DFT results

With r2SCAN, we obtain for orthorhombic ordered Sc3.5In1.5N (space group No. 65) a shear modulus G of 67.7 GPa, an E-modulus of 165 GPa, a Poisson's ratio of 0.22, a density ρ of 5.11 g/cm³, a bulk modulus under hydrostatic loading of 96.8 GPa and a universal anisotropy index A^U of 0.15.
Calculations on monoclinic Sm4Mg3Co2 (space group No. 10) with r2SCAN yield a shear modulus G of 21.9 GPa, an E-modulus of 56.3 GPa, a Poisson's ratio of 0.28, a density ρ of 5.81 g/cm³, a bulk modulus under hydrostatic loading of 43.3 GPa and a universal anisotropy index A^U of 0.97.
With r2SCAN, we obtain for LaPdZnAl2 (space group Imm2) a shear modulus G of 34.0 GPa, an E-modulus of 90.3 GPa, a Poisson's ratio of 0.33, a density ρ of 5.99 g/cm³, a bulk modulus under hydrostatic loading of 86.7 GPa and a universal anisotropy index A^U of 0.74.
Calculations on orthorhombic Sc5Co2In4 (space group No. 55) with r2SCAN yield a shear modulus G of 52 GPa and an E-modulus of 130 GPa.
Calculations on MgBeSn2P4 (space group I-4) with r2SCAN yield a shear modulus G of 39.3 GPa, an E-modulus of 99.4 GPa, a Poisson's ratio of 0.26, a density ρ of 3.67 g/cm³, a bulk modulus under hydrostatic loading of 70.1 GPa and a universal anisotropy index A^U of 0.53.
Calculations on La3CoAl2O9 (space group P-3m1) with r2SCAN+U yield a shear modulus G of 141 GPa, an E-modulus of 347 GPa, a Poisson's ratio of 0.23, a density ρ of 6.87 g/cm³, a bulk modulus under hydrostatic loading of 214 GPa and a universal anisotropy index A^U of 0.04.
Calculations on orthorhombic magnesium metaborate (MgB2O4) (space group No. 64) with r2SCAN yield a shear modulus G of 131 GPa and an E-modulus of 309 GPa.
With r2SCAN, we obtain for rhombohedral Sc4MgPd2Ag (space group No. 166) a shear modulus G of 26.5 GPa, an E-modulus of 72.4 GPa, a Poisson's ratio of 0.37, a density ρ of 5.62 g/cm³, a bulk modulus under hydrostatic loading of 91.1 GPa and a universal anisotropy index A^U of 0.06.
Calculations on cubic LaMgAgGa (space group No. 216) with r2SCAN yield a shear modulus G of 23.3 GPa, an E-modulus of 61.9 GPa, a Poisson's ratio of 0.33, a density ρ of 6.15 g/cm³, a bulk modulus under hydrostatic loading of 60.9 GPa and a universal anisotropy index A^U of 0.06.
With r2SCAN, we obtain for tetragonal SrAu2F8 (space group No. 97) a shear modulus G of 12.9 GPa, an E-modulus of 34.1 GPa, a Poisson's ratio of 0.32, a density ρ of 5.78 g/cm³, a bulk modulus under hydrostatic loading of 31.8 GPa and a universal anisotropy index A^U of 0.53.
With r2SCAN, we obtain for tetragonal NbIr5Ga4 (space group No. 123) a shear modulus G of 96.8 GPa, an E-modulus of 258 GPa, a Poisson's ratio of 0.33, a density ρ of 15.6 g/cm³, a bulk modulus under hydrostatic loading of 256 GPa and a universal anisotropy index A^U of 0.35.
Calculations on tetragonal Rb4Hg3F10 (space group No. 139) with r2SCAN yield a shear modulus G of 13.4 GPa, an E-modulus of 36.8 GPa, a Poisson's ratio of 0.37, a density ρ of 5.71 g/cm³, a bulk modulus under hydrostatic loading of 47.8 GPa and a universal anisotropy index A^U of 1.5.
With r2SCAN, we obtain for SrGa2Te4 (space group Cccm) a shear modulus G of 16 GPa and an E-modulus of 40 GPa.
Calculations on hexagonal Ti6GeSi2 (space group No. 189) with r2SCAN yield a shear modulus G of 85.5 GPa, an E-modulus of 214 GPa, a Poisson's ratio of 0.25, a density ρ of 4.84 g/cm³, a bulk modulus under hydrostatic loading of 144 GPa and a universal anisotropy index A^U of 0.24.
Calculations on monoclinic Hf2GaGe (space group No. 11) with r2SCAN yield a shear modulus G of 81.5 GPa, an E-modulus of 204 GPa, a Poisson's ratio of 0.25, a density ρ of 11.4 g/cm³, a bulk modulus under hydrostatic loading of 138 GPa and a universal anisotropy index A^U of 0.92.
Calculations on RuO2 (space group Pbcn) with r2SCAN yield a shear modulus G of 99.0 GPa, an E-modulus of 262 GPa, a Poisson's ratio of 0.33, a density ρ of 7.12 g/cm³, a bulk modulus under hydrostatic loading of 244 GPa and a universal anisotropy index A^U of 1.1. When RuO2 (P42/mnm) is measured, the bulk modulus is 270 GPa. When RuO2 (tetragonal, P42/mnm) is measured, the density is 6.97 g/cm³ (relative density).
With r2SCAN, we obtain for tetragonal Nb2MoAl (space group No. 123) a shear modulus G of 73.9 GPa, an E-modulus of 195 GPa, a Poisson's ratio of 0.32, a density ρ of 7.61 g/cm³, a bulk modulus under hydrostatic loading of 182 GPa and a universal anisotropy index A^U of 0.26.
Calculations on orthorhombic K3MoO(SH)S3 (space group No. 31) with r2SCAN+rVV10 yield a shear modulus G of 12.2 GPa, an E-modulus of 30.9 GPa, a Poisson's ratio of 0.26, a density ρ of 2.47 g/cm³, a bulk modulus under hydrostatic loading of 21.5 GPa and a universal anisotropy index A^U of 0.05.
With r2SCAN, we obtain for tetragonal La2Au4InGe3 (space group No. 115) a shear modulus G of 33.1 GPa, an E-modulus of 89.1 GPa, a Poisson's ratio of 0.34, a density ρ of 10.7 g/cm³, a bulk modulus under hydrostatic loading of 94.4 GPa and a universal anisotropy index A^U of 0.45.